DFT results

compound & space group & method & result \\
\hline
Zr3ZnS & Cmcm & r2SCAN meta-GGA & cell volume V (20 atoms) 394.4 Å³ \\
EuAl7Ge3 & R-3c & PBE+U & volume of the conventional unit cell (hexagonal axes, Z = 6) 1327 Å³; volume per atom 20.11 Å³ \\
Ti2Pd3 & C2/m & DFT (PBEsol) & cell volume V (Z = 2) 149.0 Å³; volume per atom 14.90 Å³ \\
rock-salt PbTe & Fm-3m & DFT (PBEsol) & conventional cell volume 267.3 Å³; number of atoms in the cell 8 \\
HfAlC2 & P4/mmm & r2SCAN-L & unit cell volume 45.60 Å³; number of formula units Z 1 \\
BaY2Si2O7F2 & P-1 & r2SCAN meta-GGA & volume of the unit cell 374.1 Å³; number of atoms in the cell 28 \\
germanium monophosphide (GeP) & P4/mmm & r2SCAN+rVV10 & volume of the unit cell 70.84 Å³; number of formula units Z 2 \\
ScPd2AgGa2 & P-3m1 & PET-OMat-S (machine-learned potential) & cell volume V (6 atoms) 100.8 Å³ \\
Rh2Al3 & I4/mmm & r2SCAN meta-GGA & unit cell volume (10 atoms) 137.1 Å³ \\
Cr6AgSe8 & R-3 & PET-OMat-S (machine-learned potential) & unit-cell volume (hexagonal axes) 833.2 Å³; number of formula units Z 3 \\
InGaSb2 & I-42d & DFT (PBEsol) & cell volume 502.8 Å³; number of formula units Z 4; volume per atom 31.43 Å³ \\
GeSiCSn & Pmm2 & PET-OMat-S (machine-learned potential) & unit cell volume 75.29 Å³; number of formula units Z 1; volume per atom 18.82 Å³ \\